Simulation summary

According to r2SCANh, ZnP2 (Pna21) has a cell volume (Z = 4) of 235.9 Å³. According to r2SCAN+rVV10, orthorhombic InSi2P (No. 58) has a cell volume of 360.5 Å³ and a number of formula units Z of 4. According to EAM (force field), orthorhombic Ni14PtFe (No. 38) has a cell volume (32 atoms) of 354.0 Å³ and a volume per atom of 11.06 Å³. At the r2SCAN+rVV10 level, rhombohedral Np3ScK4S8 (No. 166) shows a cell volume (hexagonal axes) of 1246 Å³ and a number of atoms in the cell of 48.